r²SCAN run on low-temperature orthorhombic NaCN [Pmmn] finished: cell volume V (6 atoms) = 94.37 Å³, volume per atom = 15.73 Å³
PBEsol run on tetragonal CsKRb2Li4Te4 [I4mm] finished: cell volume V = 755.9 Å³, number of atoms in the cell = 24
r²SCAN run on tetragonal KH4BO4 [I-4] finished: cell volume V (Z = 2) = 193.6 Å³, volume per atom = 9.680 Å³
r²SCAN+rVV10 run on monoclinic RbVP2S7 [C2] finished: cell volume V (22 atoms) = 523.8 Å³
HSE06 run on orthorhombic Ag2HgSiS4 [Pmn21] finished: cell volume V (16 atoms) = 361.0 Å³
PET-OMat-S (machine-learned potential) run on trigonal Ga3AlP2As2 [P3m1] finished: cell volume V (8 atoms) = 178.1 Å³
LDA run on tetragonal HgF [I4/mmm] finished: cell volume V = 136.1 Å³, number of atoms in the cell = 8
HSE06 run on trigonal TiNbP2 [P-3m1] finished: cell volume V (4 atoms) = 61.94 Å³, volume per atom = 15.49 Å³
PBEsol run on tetragonal BaSrTa2O6 [P4/mmm] finished: cell volume V = 132.6 Å³, number of formula units Z = 1
PET-OMat-S (machine-learned potential) run on orthorhombic TiW4 [Fmmm] finished: cell volume V (20 atoms) = 323.7 Å³, volume per atom = 16.19 Å³
LDA run on ScNbB4 [P6/mmm] finished: cell volume V = 54.64 Å³, number of atoms in the cell = 6, volume per atom = 9.106 Å³
r²SCAN+D4 run on C4H9As7 [P21/m] finished: cell volume V (40 atoms) = 620.8 Å³
RPBE run on cubic CaTiO3 finished: cell volume V = 60.05 Å³, number of formula units Z = 1, volume per atom = 12.01 Å³
r²SCAN+U run on orthorhombic CuMg14FeO16 [Pmmm] finished: cell volume V (Z = 1) = 299.8 Å³
r²SCAN run on LaTaN2O [Pmc21] finished: cell volume V (Z = 2) = 133.4 Å³, volume per atom = 13.34 Å³
PBEsol run on orthorhombic AgSn8Sb [C222] finished: cell volume V (20 atoms) = 533.4 Å³
r²SCAN run on rhombohedral MgSi2 [R-3m] finished: cell volume V (hexagonal axes) = 172.0 Å³, number of atoms in the cell = 9
TPSS run on trigonal AuInSeTe [P3m1] finished: cell volume V (Z = 1) = 126.0 Å³, volume per atom = 31.49 Å³
LDA+U run on cubic ErPdSb [F-43m] finished: cell volume V = 263.5 Å³, number of atoms in the cell = 12
PET-MAD-S 1.6+D3(BJ) (machine-learned potential) run on Ga5PAs3Sb [Imm2] finished: cell volume V = 460.7 Å³, number of formula units Z = 2
BEEF-vdW run on Mn3CoSn8 [P422] (remark: doubtful) finished: cell volume V = 247.9 Å³, number of formula units Z = 1, volume per atom = 20.66 Å³
r²SCAN run on monoclinic Mg2SnGe2O8 [C2/m] finished: cell volume V (26 atoms) = 283.9 Å³
r²SCAN+rVV10 run on tetragonal HfSiSe [P4/nmm] finished: cell volume V = 108.5 Å³, number of atoms in the cell = 6
PBE run on tetragonal YTiSb [I4/mmm] finished: cell volume V = 281.6 Å³, number of atoms in the cell = 12